Calculated properties

| crystal | space group | functional | result |
|---|---|---|---|
| AgNaSn2I6 | R3, rhombohedral | SevenNet-0 (machine-learned potential) | cell volume V (hexagonal axes, Z = 3) 1217 Å³ |
| CsTh2Te3 | P4/mmm, tetragonal | r2SCAN | unit cell volume (Z = 1) 199.7 Å³; volume per atom 33.28 Å³ |